Simulation summary

- tetragonal LaPt<sub>2</sub>Pb<sub>2</sub> (P4/nmm): GGA-PBEsol volume of the conventional unit cell (Z = 2) 239.6 Å³
- monoclinic BaGaF<sub>5</sub> (C2/c): r²SCAN volume of the conventional unit cell 487.7 Å³, number of atoms in the cell 28
- HP-clinoenstatite magnesium metasilicate: AM05 volume of the conventional unit cell (Z = 8) 409.3 Å³
- tetragonal Ba<sub>2</sub>NbO<sub>4</sub> (I4/mmm): r²SCAN volume of the conventional unit cell 225.5 Å³, number of formula units Z 2, volume per atom 16.11 Å³